Task: estimate the hybrid DFT (HSE06) result for the MgWO4(001) surface in P2/c (top layer O, then O, from the bulk band edges).
Answer: surface ionization potential (IP) 8.70 eV

Q: What does DFT (r2SCAN) give for the (101) surface of Ag2CuPS4 in I-4 (ending in half a plane of Ag over S, from the bulk band edges)?
A: The surface ionization potential (IP) is 5.30 eV.